compound, symmetry, method, result
monoclinic PtTe2Se2, "C2/m, #12", r2SCAN+rVV10, principal component of the electric field gradient at the tellurium site 42.9 ×10²¹ V/m²; Te-site field-gradient asymmetry parameter 0.84; principal component of the electric field gradient at the selenium site -38.5 ×10²¹ V/m²; Se-site field-gradient asymmetry parameter 0.86
tetragonal Mg5Au4Bi, "P4/mmm, #123", DFT (r2SCAN), principal component of the electric field gradient at the bismuth site -26.7 ×10²¹ V/m²; Bi-site field-gradient asymmetry parameter 0.00; Bi quadrupolar coupling constant CQ (absolute value) 273 MHz; highest Bi NQR frequency 45.5 MHz
monoclinic Ti2V4Au3C3, "C2/c, #15", DFT (r2SCAN), principal component of the electric field gradient at the titanium site 1.98 ×10²¹ V/m²; Ti-site field-gradient asymmetry parameter 0.25; Ti quadrupolar coupling constant CQ (absolute value) 11.8 MHz; highest Ti NQR frequency 2.52 MHz
monoclinic YSc12Zr5, "C2/m, #12", DFT (r2SCAN), principal component of the electric field gradient at the yttrium site 1.51 ×10²¹ V/m²; Y-site field-gradient asymmetry parameter 0.00
YMg3Pd2, P6/mmm, DFT (r2SCAN), principal component of the electric field gradient at the palladium site 4.76 ×10²¹ V/m²; Pd-site field-gradient asymmetry parameter 0.00; Pd quadrupolar coupling constant CQ (absolute value) 76.0 MHz; highest Pd NQR frequency 22.8 MHz
monoclinic La5GeS5, "C2/m, #12", r2SCAN+rVV10, principal component of the electric field gradient at the germanium site 2.01 ×10²¹ V/m²; Ge-site field-gradient asymmetry parameter 0.44; Ge quadrupolar coupling constant CQ (absolute value) 9.55 MHz; highest Ge NQR frequency 1.57 MHz
wurtzite MgSe, P63mc, r2SCAN+rVV10, principal component of the electric field gradient at the magnesium site 0.096 ×10²¹ V/m²; Mg-site field-gradient asymmetry parameter 0.00; Mg quadrupolar coupling constant CQ (absolute value) 0.461 MHz; highest Mg NQR frequency 0.138 MHz; principal component of the electric field gradient at the selenium site -0.146 ×10²¹ V/m²; Se-site field-gradient asymmetry parameter 0.00
tetragonal NpP2S6, "P4_2/m, #84", r2SCAN+rVV10, principal component of the electric field gradient at the phosphorus site 1.57 ×10²¹ V/m²; P-site field-gradient asymmetry parameter 0.20
C26H22CuN4O10, P-1, r2SCAN+rVV10, principal component of the electric field gradient at the copper site -15.3 ×10²¹ V/m²; Cu-site field-gradient asymmetry parameter 0.07; Cu quadrupolar coupling constant CQ (absolute value) 81.6 MHz; highest Cu NQR frequency 40.8 MHz
trigonal IrPt2Sb6, "P-31m, #162", DFT (r2SCAN), principal component of the electric field gradient at the antimony site 16.0 ×10²¹ V/m²; Sb-site field-gradient asymmetry parameter 0.39; Sb quadrupolar coupling constant CQ (absolute value) 210 MHz; highest Sb NQR frequency 61.2 MHz
tetragonal Ni15Zn4Ge, "P4/mmm, #123", DFT (r2SCAN), principal component of the electric field gradient at the germanium site -0.15 ×10²¹ V/m²; Ge-site field-gradient asymmetry parameter 0.00; Ge quadrupolar coupling constant CQ (absolute value) 0.690 MHz; highest Ge NQR frequency 0.115 MHz
monoclinic K3La2PuS6, "C2/m, #12", r2SCAN+rVV10, principal component of the electric field gradient at the lanthanum site 6.31 ×10²¹ V/m²; La-site field-gradient asymmetry parameter 0.04; La quadrupolar coupling constant CQ (absolute value) 31.4 MHz; highest La NQR frequency 6.73 MHz
Cs2Li2SiTe4, P-1, r2SCAN+rVV10, principal component of the electric field gradient at the silicon site -1.60 ×10²¹ V/m²; Si-site field-gradient asymmetry parameter 0.58
rhombohedral lanthanum cobalt manganite, "R-3, #148", r2SCAN+U, principal component of the electric field gradient at the lanthanum site 8.70 ×10²¹ V/m²; La-site field-gradient asymmetry parameter 0.00; La quadrupolar coupling constant CQ (absolute value) 43.3 MHz; highest La NQR frequency 9.28 MHz; principal component of the electric field gradient at the cobalt site 10.3 ×10²¹ V/m²; Co-site field-gradient asymmetry parameter 0.00
monoclinic RbTlCdBr4, "P2_1/m, #11", r2SCAN+rVV10, principal component of the electric field gradient at the cadmium site 2.85 ×10²¹ V/m²; Cd-site field-gradient asymmetry parameter 0.41
monoclinic (NH4)2CrO4, "C2/m, #12", r2SCAN+rVV10, principal component of the electric field gradient at the chromium site 0.83 ×10²¹ V/m²; Cr-site field-gradient asymmetry parameter 0.50; Cr quadrupolar coupling constant CQ (absolute value) 3.02 MHz; highest Cr NQR frequency 1.57 MHz
YCu5Au7, Imm2, DFT (r2SCAN), principal component of the electric field gradient at the yttrium site -0.98 ×10²¹ V/m²; Y-site field-gradient asymmetry parameter 0.52
orthorhombic AcNpPO2, "Cmcm, #63", DFT (r2SCAN), principal component of the electric field gradient at the actinium site 22.7 ×10²¹ V/m²; Ac-site field-gradient asymmetry parameter 0.68; principal component of the electric field gradient at the phosphorus site 1.10 ×10²¹ V/m²
Y4CoZn3, P4/mmm, DFT (r2SCAN), principal component of the electric field gradient at the cobalt site 0.69 ×10²¹ V/m²; Co-site field-gradient asymmetry parameter 0.00; Co quadrupolar coupling constant CQ (absolute value) 6.96 MHz; highest Co NQR frequency 1.49 MHz
monoclinic Sc3Ru2Si4, "C2/m, #12", DFT (r2SCAN), principal component of the electric field gradient at the ruthenium site 5.07 ×10²¹ V/m²; Ru-site field-gradient asymmetry parameter 0.32; Ru quadrupolar coupling constant CQ (absolute value) 56.4 MHz; highest Ru NQR frequency 16.6 MHz
hexagonal Y3WO6(BO3), "P6_3, #173", DFT (r2SCAN), principal component of the electric field gradient at the yttrium site -7.98 ×10²¹ V/m²; Y-site field-gradient asymmetry parameter 0.34; principal component of the electric field gradient at the tungsten site -25.5 ×10²¹ V/m²; W-site field-gradient asymmetry parameter 0.00; principal component of the electric field gradient at the boron site 2.76 ×10²¹ V/m²; B-site field-gradient asymmetry parameter 0.00
cubic YAg5, "F-43m, #216", DFT (r2SCAN), principal component of the electric field gradient at the yttrium site 0.00 ×10²¹ V/m²
orthorhombic Sr2CdUS5, "Cmc2_1, #36", r2SCAN+rVV10, principal component of the electric field gradient at the cadmium site 16.1 ×10²¹ V/m²; Cd-site field-gradient asymmetry parameter 0.59
monoclinic Cs2Rb3KH6, "C2/m, #12", r2SCAN+rVV10, principal component of the electric field gradient at the cesium site 2.70 ×10²¹ V/m²; Cs-site field-gradient asymmetry parameter 0.84; Cs quadrupolar coupling constant CQ (absolute value) 0.224 MHz; highest Cs NQR frequency 0.044 MHz; principal component of the electric field gradient at the potassium site 0.59 ×10²¹ V/m²; K-site field-gradient asymmetry parameter 0.02
triclinic Cu3MgV4O14, "P1, #1", r2SCAN+U, principal component of the electric field gradient at the magnesium site 1.47 ×10²¹ V/m²; Mg-site field-gradient asymmetry parameter 0.36; Mg quadrupolar coupling constant CQ (absolute value) 7.10 MHz; highest Mg NQR frequency 2.08 MHz
Pd8ZnSb2, Immm, DFT (r2SCAN), principal component of the electric field gradient at the zinc site -0.75 ×10²¹ V/m²; Zn-site field-gradient asymmetry parameter 0.84; Zn quadrupolar coupling constant CQ (absolute value) 2.21 MHz; highest Zn NQR frequency 0.601 MHz; principal component of the electric field gradient at the antimony site -3.28 ×10²¹ V/m²; Sb-site field-gradient asymmetry parameter 0.02
monoclinic CsCd2ScBr8, "C2/m, #12", r2SCAN+rVV10, principal component of the electric field gradient at the cesium site -6.26 ×10²¹ V/m²; Cs-site field-gradient asymmetry parameter 0.76; Cs quadrupolar coupling constant CQ (absolute value) 0.519 MHz; highest Cs NQR frequency 0.104 MHz; principal component of the electric field gradient at the cadmium site -9.54 ×10²¹ V/m²; Cd-site field-gradient asymmetry parameter 0.56
hexagonal GdPdAl, "P-62m, #189", DFT (r2SCAN), principal component of the electric field gradient at the gadolinium site -6.67 ×10²¹ V/m²; Gd-site field-gradient asymmetry parameter 0.86; Gd quadrupolar coupling constant CQ (absolute value) 205 MHz; highest Gd NQR frequency 114 MHz; principal component of the electric field gradient at the aluminum site -1.06 ×10²¹ V/m²; Al-site field-gradient asymmetry parameter 0.34
Mg4In7Bi, C2/m, DFT (r2SCAN), principal component of the electric field gradient at the bismuth site 46.9 ×10²¹ V/m²; Bi-site field-gradient asymmetry parameter 0.11; Bi quadrupolar coupling constant CQ (absolute value) 478 MHz; highest Bi NQR frequency 79.7 MHz
ThCu5In, Pnma, DFT (r2SCAN), principal component of the electric field gradient at the thorium site 2.78 ×10²¹ V/m²; Th-site field-gradient asymmetry parameter 0.19; Th quadrupolar coupling constant CQ (absolute value) 209 MHz; highest Th NQR frequency 62.3 MHz; principal component of the electric field gradient at the indium site -5.76 ×10²¹ V/m²; In-site field-gradient asymmetry parameter 0.11
tetragonal LaRhAsF, "P4/nmm, #129", DFT (r2SCAN), principal component of the electric field gradient at the lanthanum site -3.38 ×10²¹ V/m²; La-site field-gradient asymmetry parameter 0.00; La quadrupolar coupling constant CQ (absolute value) 16.9 MHz; highest La NQR frequency 3.61 MHz; principal component of the electric field gradient at the rhodium site -1.56 ×10²¹ V/m²; Rh-site field-gradient asymmetry parameter 0.00
tetragonal TaV5Mo4, "P4/mmm, #123", DFT (r2SCAN), principal component of the electric field gradient at the tantalum site -1.05 ×10²¹ V/m²; Ta-site field-gradient asymmetry parameter 0.00; Ta quadrupolar coupling constant CQ (absolute value) 80.4 MHz; highest Ta NQR frequency 17.2 MHz